Compound	Symmetry	Functional	Remark	Formation energy [eV per atom]	observed
MnGaSbS	R3m	DFT-LDA	not the ground state; doubtful: it includes the strain energy of another functional's geometry	-0.01	-
Fe3Ir2Ni3Pt4	P2/m	DFT (PBEsol)	-	-0.10	-
SSeTi	Pc	DFT (PBEsol)	-	-0.91	-
Fe5Sb4	Imm2	r2SCAN meta-GGA	-	0.11	-
F2FeH3K2O8P2	P21	r²SCAN+U	-	-2.22	-
Na2PdRh2Se6	C2/m	r2SCAN meta-GGA	-	-0.70	-
CaCd2Cs2S4	C2/m	DFT-LDA	-	-1.47	-
orthorhombic LaScO3	Pnma	r2SCAN meta-GGA	-	-3.85	-
Ag2F8PbTl	P2/m	r2SCAN meta-GGA	-	-1.83	-
cubic perovskite calcium titanate	-	r2SCAN meta-GGA	-	-3.40	CaTiO3 (Pnma): formation enthalpy = -1660.6 kJ/mol (298 K)
N3Na3U	I4/mcm	r2SCAN meta-GGA	-	-0.74	-
TaSb3O8	Pc	r2SCAN meta-GGA	-	-1.96	-
Ca2Sb2Zn	Ibam	r²SCAN+rVV10	-	-0.94	-
Fe4Nb4Si4Ta	I4/m	r2SCAN meta-GGA	-	-0.54	-
AlCSc2Y	P4/mmm	r2SCAN meta-GGA	-	-0.62	-
RbO	Cmce	WC	-	-1.26	Rb2O2 (Immm): formation enthalpy = -472 kJ/mol (298 K)
ordered InTe0.5Se0.5	P4mm	DFT (PBEsol)	-	-0.34	-
Ni2O4Sr	P-1	r²SCAN+U	-	-1.64	-
F7GeTa	P21/m	r²SCAN+rVV10	-	-3.06	-
LiNbO6Sr3	R-3c	r2SCAN meta-GGA	-	-3.01	-
C7Hf8N4Ta4	P3m1	r2SCAN meta-GGA	-	-1.27	-
CuF6H2Hg	P21/c	r²SCAN+U	-	-1.68	-
NiO4V	C2/c	DFT (PBEsol)	-	-1.65	-
zinc-blende Ge0.5Si0.5	-	r²SCAN+rVV10	-	0.01	-
Ac3BiCs4S8	R-3m	r²SCAN+rVV10	-	-1.87	-
LaCuOS	P4/nmm	DFT (PBE)	-	-2.04	-
Ga3AlN3P	P3m1	RPA@r²SCAN	-	-0.51	-
BBiS4Sr	C2/m	PET-OMAD-S (machine-learned potential)	-	-0.93	-
Zr2Ru3In	P4/mmm	PET-MAD-S 1.6 (machine-learned potential)	-	-0.55	-
Ag4Bi3	Immm	vdW-DF3-opt2	-	0.12	-
AuBrS2	C2221	r²SCAN+D3(BJ)	-	-0.21	-
AlMn5	Cmmm	r2SCAN meta-GGA	-	-0.10	-